NbCs₂O₃F in Cm, temperature: 300; self-consistent phonons (a learned potential corrected by r2SCAN+rVV10, on DFT's structure as the potential relaxed it when warm); SCPH lattice vibrational free energy at 300 K (r2SCAN-corrected machine-learned force field) 5.7 meV per atom; SCPH phonon entropy Sph(300 K) from an ML potential with an r²SCAN correction 194.6 J/(mol K); lowest temperature of dynamical stability from SCPH with an r2SCAN-corrected MLIP 0.0 K; anharmonicity measure σ^A at 300 K without zero-point motion (SCPH, r2SCAN-corrected potential) 0.21
MoSTe in F-43m; PET-OMAD-S (machine-learned potential); lowest zone-centre optic mode frequency (negative when imaginary) 69.78 1/cm; average linear thermal expansion coefficient at 300 K 3.924 ×10⁻⁶ K⁻¹; Gruneisen gamma at 300 K 0.426; Cp (300 K) 68.25 J/(mol K); absolute entropy at 298.15 K 97.86 J/(mol K)
AlBe₂F₇ in C2/m; a learned potential, harmonic, at constant volume, on a structure that the potential relaxed and DFT didn't; harmonic heat capacity at 298 K by a learned potential 170 J/(mol K)
Pd₇NaH₂ in Fm-3m; PET-OMAD, quasi-harmonic to first order, at constant pressure, on a structure that the potential relaxed and DFT didn't; Cp at 300 K (MLIP) 232 J/(mol K)